HgGaBr₄ (P-1, No. 2), under biaxial strain of +4.5% in the (001) plane, other dimensions fixed by HSE06+D3 -> calculated Eg^dir 3.559 eV, energy relative to the unstrained structure 4.627 meV per atom, mean biaxial stress (tension positive) 0.500 GPa
LuScIn (P4/nmm, No. 129) by PET-OMAD-S (machine-learned potential) (remark: without LO-TO splitting) -> highest-frequency Γ mode without LO–TO splitting 221 1/cm
Na₂BeGeO₄ (P2₁/c, No. 14) by r²SCAN -> one-dimensional rms displacement of Na atoms at 0 K 0.065 Å, one-dimensional rms displacement of Be atoms at 0 K 0.059 Å, one-dimensional rms displacement of Ge atoms at 0 K 0.035 Å, one-dimensional rms displacement of O atoms at 0 K 0.057 Å
TlSi₆ (P-3m1, No. 164) by r2SCAN+rVV10 -> crystal density 4.09 g/cm^3, energy relative to competing phases 88 meV per atom, energy of cohesion 4.38 eV/atom, DOS(EF) 0.20 per eV per atom